Simulation summary

With r2SCAN+rVV10, we obtain for rhombohedral K4 La3 Sc1 Te8 [R-3m] a volume of the conventional unit cell (hexagonal axes, 48 atoms) of 1770 Å³.
Calculations on tetragonal Fe1 Ni14 Sb1 [P4/mmm] with r2SCAN yield a volume of the conventional unit cell of 178.2 Å³ and a number of atoms in the cell of 16.
With r2SCAN, we obtain for orthorhombic Al3 B8 W1 [Cmmm] a volume of the conventional unit cell of 204.7 Å³ and a number of formula units Z of 2.
With PET-OMAD-S (machine-learned potential), we obtain for rhombohedral Cs1 Na1 S1 [R-3m] a volume of the conventional unit cell (hexagonal axes, 18 atoms) of 599.7 Å³ and a volume per atom of 33.32 Å³.